According to DFT-PBEsol, YInOS2 (space group P4/nmm) has a hole effective mass (harmonic mean over directions) of 0.671 m0.

At the DFT-PBEsol level, Sr2InSbO6 (space group C2/m) (remark: doubtful) shows a hole effective mass (harmonic mean over directions) of 1.761 m0.

At the r2SCAN+D3(BJ) level, Ga4BP5 (space group R3m) (at a pressure of 9 GPa) shows a hole effective mass (harmonic mean over directions) of 0.247 m0.

According to DFT (LDA), Sr2ZnTe2F2 (space group P-4m2) (remark: doubtful) has a hole effective mass (harmonic mean over directions) of 0.784 m0.

According to DFT (r2SCAN), Ca4GeS5 (space group I4) has a hole effective mass (harmonic mean over directions) of 0.804 m0, a G_VRH of 37.03 GPa, a Young's modulus (Voigt–Reuss–Hill average) of 91.38 GPa, a C11 of 124.1 GPa and a C12 of 29.47 GPa.

At the vdW-DF2 level, beta-tellurium(IV) oxide (at a pressure of 4 GPa) (remark: doubtful) shows a hole effective mass (harmonic mean over directions) of 0.891 m0.

At the SOGGA level, Na2SrSeS (space group P3m1) (1/1 SL) shows a hole effective mass (harmonic mean over directions) of 0.805 m0.

According to GLLB-SC, Cs4RbCuSb2 (space group R-3m) (under uniaxial strain of +1% in the [1-100] direction) (remark: doubtful) has a hole effective mass (harmonic mean over directions) of 1.205 m0.

According to DFT-PBEsol, ordered Hg0.125Zn0.875Se (space group P3m1) has a hole effective mass (harmonic mean over directions) of 0.239 m0, a G_VRH of 26.00 GPa, a Young's modulus (Voigt–Reuss–Hill average) of 68.51 GPa, a C11 of 97.91 GPa and a C12 of 47.51 GPa.

At the DFT (r2SCAN) level, hexagonal Ge2Bi2Te5 (space group P-3m1) (-2.4% biaxial strain in the (0001) plane, other dimensions held) shows a hole effective mass (harmonic mean over directions) of 0.077 m0.

According to GLLB-SC, HgZn2SeTe2 (space group Imm2) has a hole effective mass (harmonic mean over directions) of 0.148 m0.

At the WC level, RbInSbH (space group P3m1) shows a hole effective mass (harmonic mean over directions) of 0.124 m0.

According to DFT (LDA), LiTiPdAl (space group F-43m) has a hole effective mass (harmonic mean over directions) of 1.212 m0.

According to DFT (LDA), ordered Mo0.75W0.25O3 (space group Cm) (remark: doubtful) has a hole effective mass (harmonic mean over directions) of 1.664 m0.

At the TPSS level, KYSSe (space group R3m) shows a hole effective mass (harmonic mean over directions) of 0.533 m0.

At the LDA+U level, ordered Cd0.5Zn0.5S0.25Se0.75 (space group R3m) shows a hole effective mass (harmonic mean over directions) of 0.225 m0.

According to DFT (r2SCAN), C2N2O (space group Pbca) has a hole effective mass (harmonic mean over directions) of 2.384 m0.

At the r2SCAN+rVV10 level, MgCa2F6 (space group P-31m) shows a hole effective mass (harmonic mean over directions) of 2.150 m0.

At the DFT (r2SCAN) level, Pb2BiNbO6 (space group C2/m) shows a hole effective mass (harmonic mean over directions) of 0.490 m0, a G_VRH of 38.56 GPa, a Young's modulus (Voigt–Reuss–Hill average) of 104.7 GPa, a νH of 0.357 and an aggregate compressional wave velocity VP of 4.403 km s⁻¹.

According to DFT-PBEsol, Li2AlGaSe4 (space group Pc) has a hole effective mass (harmonic mean over directions) of 0.480 m0.

At the TASK level, C8H32B6CrO2 (space group P21/c) (at 4.5 GPa) (remark: not the ground state; doubtful: the run may have ended in a false, metastable or unconverged electronic or spin state) shows a hole effective mass (harmonic mean over directions) of 9.057 m0 and a maximum local spin moment of 2.110 μ_B.

At the HSEsol level, ordered LiTlS0.5Te0.5Se (space group P1) shows a hole effective mass (harmonic mean over directions) of 0.362 m0, a G_VRH of 13.87 GPa, a Young's modulus (Voigt–Reuss–Hill average) of 36.43 GPa, a highest Γ-point phonon frequency of the simulation cell of 375.4 cm⁻¹, a formation energy referenced to the C2 phases of Li2Tl2STe3 and Li2Tl2SSe3 of 3.853 meV per atom and a νH of 0.313.

According to WC, BaLi2O2 (space group I41/amd) has a hole effective mass (harmonic mean over directions) of 1.066 m0, a G_VRH of 30.25 GPa, a Young's modulus (Voigt–Reuss–Hill average) of 78.59 GPa, a C11 of 108.5 GPa and a C12 of 23.65 GPa.

According to DFT (r2SCAN), ordered Ba0.5Sr0.5I0.5Cl1.5 (space group R3m) has a hole effective mass (harmonic mean over directions) of 2.094 m0 and a highest Γ-point phonon frequency of the simulation cell of 189.2 cm⁻¹.